First-principles data

BaNb2O6 in C2221 by r2SCANh (remark: without LO-TO splitting) → ω_max(Γ) 921 cm⁻¹